Calculated properties

[HSE06 with r2SCAN's spin-orbit shift] WSeS/HfSe2 van der Waals heterostructure: theoretical Eg(HfSe2) = 1.13 eV, theoretical Eg(WSeS) = 1.90 eV
[HSE06 with r2SCAN's spin-orbit shift] BN on WS2: theoretical Eg(WS2) = 2.04 eV, theoretical Eg(BN) = 5.65 eV
[HSE06 with r2SCAN's spin-orbit shift] BN/ZnPS3 van der Waals heterostructure: theoretical Eg(ZnPS3) = 3.43 eV, theoretical Eg(BN) = 5.65 eV
[HSE06 with r2SCAN's spin-orbit shift] MoSeTe/PtS2 van der Waals heterostructure: theoretical Eg(PtS2) = 2.62 eV, theoretical Eg(MoSeTe) = 1.59 eV
[HSE06 with r2SCAN's spin-orbit shift] SnS/PdSe2 van der Waals heterostructure: theoretical Eg(PdSe2) = 2.252 eV, theoretical Eg(SnS) = 2.126 eV
[HSE06 with r2SCAN's spin-orbit shift] PdSe2 on PtS2: theoretical Eg(PtS2) = 2.621 eV, theoretical Eg(PdSe2) = 2.252 eV
[HSE06 with r2SCAN's spin-orbit shift] ZrNBr/GeS van der Waals heterostructure: theoretical Eg(GeS) = 2.38 eV, theoretical Eg(ZrNBr) = 2.58 eV
[HSE06 with r2SCAN's spin-orbit shift] PtTeS/phosphorene van der Waals heterostructure (remark: unreliable, as it has next to no gap): theoretical Eg(phosphorene) = 1.554 eV, theoretical Eg(PtTeS) = 1.230 eV
[HSE06 with r2SCAN's spin-orbit shift] BiOI/WSi2N4 van der Waals heterostructure: theoretical Eg(WSi2N4) = 2.730 eV, theoretical Eg(BiOI) = 2.015 eV
[HSE06 with r2SCAN's spin-orbit shift] BiTeBr on WSi2N4: theoretical Eg(WSi2N4) = 2.73 eV
[HSE06 with r2SCAN's spin-orbit shift] HfS3/PtSTe van der Waals heterostructure: theoretical Eg(PtSTe) = 1.23 eV, theoretical Eg(HfS3) = 1.94 eV
[HSE06 with r2SCAN's spin-orbit shift] PtSe2/phosphorene van der Waals heterostructure: theoretical Eg(phosphorene) = 1.55 eV, theoretical Eg(PtSe2) = 1.74 eV
[HSE06 with r2SCAN's spin-orbit shift] Mo0.5W0.5Se2/PtSe2 van der Waals heterostructure: theoretical Eg(PtSe2) = 1.74 eV, theoretical Eg(Mo0.5W0.5Se2) = 1.76 eV
[HSE06 with r2SCAN's spin-orbit shift] LaOBr/GeH van der Waals heterostructure: theoretical Eg(GeH) = 1.95 eV, theoretical Eg(LaOBr) = 5.54 eV
[HSE06 with r2SCAN's spin-orbit shift] Mo0.75W0.25Te2/MoSeTe van der Waals heterostructure: theoretical Eg(MoSeTe) = 1.592 eV, theoretical Eg(Mo0.75W0.25Te2) = 1.328 eV
[HSE06 with r2SCAN's spin-orbit shift] HfS3/MoTeSe van der Waals heterostructure: theoretical Eg(MoTeSe) = 1.59 eV, theoretical Eg(HfS3) = 1.94 eV